Calculated properties

AgH3NBr [P2_1/m]; r2SCAN meta-GGA; unit cell volume (Z = 2) 169.3 Å³
Mg7S2Se2Te3 [C2/m]; r2SCAN meta-GGA; unit cell volume 619.7 Å³; number of atoms in the cell 28; volume per atom 22.13 Å³
CoNb8Si2Te8 [Pccm]; r2SCAN+rVV10; unit cell volume 937.8 Å³; number of formula units Z 2
NiAs-type NbS [P63/mmc]; LAK; unit cell volume (4 atoms) 65.77 Å³; volume per atom 16.44 Å³